Computed values

r2SCAN meta-GGA gives Ca2TiPbO6 (P4/mmm) a volume of the conventional unit cell (10 atoms) of 131.1 Å³. EAM (force field) predicts that CuNiAl12 (R-3) has a volume of the conventional unit cell (hexagonal axes, 42 atoms) of 669.5 Å³.